Simulation summary

Sc2PdAg (P4/mmm), (102) surface, ending in Sc2PdAg over Sc2PdAg | r2SCAN | mean in-plane tensile surface stress: 1.3 N/m
La2Rh2Sn (C2/c) | r2SCAN | bulk modulus B: 92 GPa
TiO2(110) (brookite structure)–Fe(110) interface | r2SCAN+rVV10 | interlayer distance at the interface: 1.46 Å
CoAs2O6 (P-31m), neutral O vacancy, O-rich | r2SCAN+U | net magnetic moment change Δμ: 0.0 μB